Computed values

RbLa2TlSe4 (rubidium lanthanum thallium selenide) [P-6m2] / WC / electron effective mass m*: 0.92 m₀
La7CoCl12 (lanthanum cobalt chloride) [R-3] / r2SCAN+rVV10 / electron effective mass m*: 12.00 m₀
HgCd2STe2 [Cm] / SCAN+rVV10 (remark: doubtful: the gap is so narrow that the bands may be inverted) / electron effective mass m*: 0.04 m₀
RbBSe3 [P21/c] / r2SCAN+rVV10 / electron effective mass m*: 1.70 m₀
LiPbTiF6 [Cc] / r2SCAN+U / electron effective mass m*: 16.00 m₀
RbB3N2H12 [P21/c] / r²SCAN / electron effective mass m*: 2.00 m₀
CsRbNaBi [P63mc] / r2SCAN+rVV10 / electron effective mass m*: 0.13 m₀
C6H8N6 [C2/c] / r2SCAN+rVV10 / electron effective mass m*: 4.30 m₀
Ba3CoSb2O9 [P-3m1] / r2SCAN+U / electron effective mass m*: 0.25 m₀
CaBr4 (calcium bromide) [P-1] / r2SCAN+rVV10 / electron effective mass m*: 0.87 m₀
CsHgAl2Cl8 [R-3] / r2SCAN+rVV10 / electron effective mass m*: 3.50 m₀
Ca2CdTeO6 [R3] / HSE / electron effective mass m*: 0.41 m₀
C22H12S2 [P2_1], at 6 GPa / r2SCAN+D4 / electron effective mass m*: 1.36 m₀
RbNaPuO3 (rubidium sodium plutonium oxide) [P2_1/m] / r²SCAN / electron effective mass m*: 38.00 m₀
CsSn [I41/acd] / r²SCAN / electron effective mass m*: 0.41 m₀
rocksalt CaO [Fm-3m], (110) biaxial strain, ε_∥ = -3.6%, ε_⊥ = 0 / HSE12 / electron effective mass m*: 0.52 m₀ [lab value: unstrained CaO (phase not stated): electron mass = 0.68 m_e (700 to 800 K, polaron, Hall mobility)]
Pt2IrO6 (platinum iridium oxide) [C2/m] / r2SCAN+rVV10 / electron effective mass m*: 3.20 m₀
RbNbOCl4 [C2] / r2SCAN+rVV10 / electron effective mass m*: 2.70 m₀
RbLu(SeO4)2 [C2/m] / r²SCAN / electron effective mass m*: 0.61 m₀
LiBeBi [P63mc] / GGA-PBEsol / electron effective mass m*: 0.34 m₀
AgAsO2 [P2_1/m] / r²SCAN (remark: doubtful: it relaxed to a cell whose proportions differ from the given one's by over 8%) / electron effective mass m*: 0.52 m₀
C19H15ClN2O [P-1] / r2SCAN+rVV10 / electron effective mass m*: 7.60 m₀
Mg3MnSe2Te2 [R3m] / TM (remark: not the ground state; doubtful) / electron effective mass m*: 5.46 m₀
AgInSnTe4 (silver indium tin telluride) [I-4] / GGA-PBEsol / electron effective mass m*: 0.05 m₀
Be2STe [I-42d] / PBEsol+D3 / electron effective mass m*: 0.29 m₀
Sr2Te5Se [Cmm2] / mTASK / electron effective mass m*: 0.64 m₀
Sn2TiS5Se [Cm] / r²SCAN (remark: doubtful) / electron effective mass m*: 1.02 m₀
Ca2ZnN2 (calcium zinc nitride) [I4/mmm] / r²SCAN / electron effective mass m*: 1.20 m₀
LiCa2ScSe4 [P2/m] / r²SCAN / electron effective mass m*: 0.55 m₀
Cs3Rb2KF6 (cesium rubidium potassium fluoride) [C2/m] / r²SCAN / electron effective mass m*: 0.46 m₀
MnGaCl5 (manganese gallium chloride) [C2/c] / r2SCAN+U+rVV10 / electron effective mass m*: 0.62 m₀
K2CdCl3F [Immm] / r2SCAN+rVV10 / electron effective mass m*: 0.48 m₀